{"formula": "cubic ScPtSb(110) with an orthorhombic IrSi(101) overlayer", "xc": "r2SCAN+rVV10 with HSE06 band edges", "remark": "this method failed a lab check: a barrier's change between two metals on one substrate", "Schottky barrier to the conduction band [eV]": 0.863, "Schottky barrier to the valence band [eV]": -0.0857}
{"formula": "hexagonal SrAgP(0001) with a cubic YRh2(111) overlayer, lattice match 2", "xc": "r2SCAN+rVV10 with HSE06 band edges", "remark": "this method failed a lab check: a barrier's change between two metals on one substrate", "Schottky barrier to the conduction band [eV]": 0.832, "Schottky barrier to the valence band [eV]": 0.111}
{"formula": "tetragonal CuBS2(103) with a tetragonal Ti5Si4(001) overlayer", "xc": "r2SCAN+rVV10 with HSE06 band edges", "remark": "this method failed a lab check: a barrier's change between two metals on one substrate", "Schottky barrier to the conduction band [eV]": 1.20, "Schottky barrier to the valence band [eV]": 1.54}
{"formula": "trigonal SrZn2As2(0001) with a hexagonal Ru7B3(0001) overlayer", "xc": "r2SCAN+rVV10 with HSE06 band edges", "remark": "this method failed a lab check: a barrier's change between two metals on one substrate", "Schottky barrier to the conduction band [eV]": 0.592, "Schottky barrier to the valence band [eV]": 0.495}
{"formula": "orthorhombic K2Se3(010) with a cubic Pd(100) overlayer", "xc": "r2SCAN+rVV10 with HSE06 band edges", "remark": "this method failed a lab check: a barrier's change between two metals on one substrate", "Schottky barrier to the conduction band [eV]": 0.147, "Schottky barrier to the valence band [eV]": 1.34}
{"formula": "P63/mmc Nb2AlC(0001) on P-4m2 AlInP2(112) [zincblende (110)]", "xc": "r2SCAN+rVV10 with HSE06 band edges", "remark": "this method failed a lab check: a barrier's change between two metals on one substrate", "Schottky barrier to the conduction band [eV]": 0.62, "Schottky barrier to the valence band [eV]": 1.56}
{"formula": "Sn(100)–NaCl(001) (rock salt structure) interface", "xc": "r2SCAN+rVV10 with HSE06 band edges", "Schottky barrier to the conduction band [eV]": 3.05}
{"formula": "monolayer WSSe (Se side down) on TaN(100)", "xc": "r2SCAN+rVV10 with HSE06 band edges", "remark": "this method failed a lab check: a barrier's change between two contacts, against spectra", "Schottky barrier to the conduction band [eV]": 0.433, "Schottky barrier to the valence band [eV]": 1.50}
{"formula": "Ca5Si3 on Si(111), with interfacial Al", "xc": "r2SCAN with HSE06 band edges", "remark": "this method failed its lab check", "Schottky barrier to the conduction band [eV]": 0.64, "Schottky barrier to the valence band [eV]": 0.48}
{"formula": "TiH2 on AlGaN2(0001)", "xc": "r2SCAN with HSE06 band edges", "remark": "this method failed its lab check", "Schottky barrier to the conduction band [eV]": 1.65, "Schottky barrier to the valence band [eV]": 2.54}
{"formula": "orthorhombic InI(001) with an orthorhombic BaPd(010) overlayer", "xc": "r2SCAN+rVV10 with HSE06 band edges", "remark": "this method failed a lab check: a barrier's change between two metals on one substrate", "Schottky barrier to the conduction band [eV]": 0.43, "Schottky barrier to the valence band [eV]": 0.99}
{"formula": "Nb4N5 on InP(001)", "xc": "r2SCAN with HSE06 band edges", "remark": "this method failed its lab check", "Schottky barrier to the conduction band [eV]": 0.43, "Schottky barrier to the valence band [eV]": 0.91}
{"formula": "a-Al2Mg2O5/GaN interface", "xc": "r2SCAN with hybrid band edges", "remark": "a learned potential made the glass; this method failed a lab check: barrier for electrons", "CBM of Al2Mg2O5 relative to GaN [eV]": 1.883}
{"formula": "Fm-3m HoTe(100) on P3121 B2O3(01-11)", "xc": "r2SCAN+rVV10 with HSE06 band edges", "remark": "this method failed a lab check: a barrier's change between two metals on one substrate; 4f levels left out", "Schottky barrier to the conduction band [eV]": 1.59, "Schottky barrier to the valence band [eV]": 6.93}
{"formula": "Mo2C on Ge(001)", "xc": "r2SCAN with HSE06 band edges", "remark": "this method failed its lab check", "Schottky barrier to the conduction band [eV]": 0.54, "Schottky barrier to the valence band [eV]": 0.12}
{"formula": "rhombohedral AlF3(0001) with a cubic Pt(111) overlayer", "xc": "r2SCAN+rVV10 with HSE06 band edges", "remark": "this method failed a lab check: a barrier's change between two metals on one substrate", "Schottky barrier to the conduction band [eV]": 4.41, "Schottky barrier to the valence band [eV]": 6.34}
{"formula": "I4/mmm NbPd3(112) on Pmc21 ScAlN2(010) [wurtzite (10-10)]", "xc": "r2SCAN+rVV10 with HSE06 band edges", "remark": "this method failed a lab check: a barrier's change between two metals on one substrate", "Schottky barrier to the conduction band [eV]": 1.85, "Schottky barrier to the valence band [eV]": 2.36}
{"formula": "monoclinic Bi2O3(10-1) with a cubic Pd(100) overlayer", "xc": "r2SCAN+rVV10 with HSE06 band edges", "remark": "this method failed a lab check: a barrier's change between two metals on one substrate", "Schottky barrier to the conduction band [eV]": 1.83, "Schottky barrier to the valence band [eV]": 1.23}
{"formula": "VSi2 on GaP(110)", "xc": "r2SCAN with HSE06 band edges", "remark": "this method failed a lab check: a barrier's change between two contacts on one III–V crystal; this method failed a lab check: a barrier's change between two nitrides or other such compounds on Si or Ge", "Schottky barrier to the conduction band [eV]": 1.43, "Schottky barrier to the valence band [eV]": 0.81}
{"formula": "cubic GaAs(110) with a tetragonal Ti5Se4(100) overlayer", "xc": "r2SCAN+rVV10 with HSE06 band edges", "remark": "this method failed a lab check: a barrier's change between two metals on one substrate", "Schottky barrier to the conduction band [eV]": 0.766, "Schottky barrier to the valence band [eV]": 0.540}
{"formula": "rhombohedral RbLaSe2(10-14) with a tetragonal IrO2(100) overlayer", "xc": "r2SCAN+rVV10 with HSE06 band edges", "remark": "this method failed a lab check: a barrier's change between two metals on one substrate", "Schottky barrier to the conduction band [eV]": 1.43, "Schottky barrier to the valence band [eV]": 1.44}
{"formula": "cubic Na2Se(110) with an orthorhombic SrSn(001) overlayer", "xc": "r2SCAN+rVV10 with HSE06 band edges", "remark": "this method failed a lab check: a barrier's change between two metals on one substrate", "Schottky barrier to the conduction band [eV]": 0.41, "Schottky barrier to the valence band [eV]": 2.54}
{"formula": "Fm-3m TiN(100) on P42/mnm MgSb2O6(001)", "xc": "r2SCAN+rVV10 with HSE06 band edges", "remark": "this method failed a lab check: a barrier's change between two metals on one substrate", "Schottky barrier to the conduction band [eV]": 0.0186, "Schottky barrier to the valence band [eV]": 3.25}
{"formula": "Pt2Si on Ge(110)", "xc": "r2SCAN with HSE06 band edges", "Schottky barrier to the conduction band [eV]": 0.612, "Schottky barrier to the valence band [eV]": 0.0407}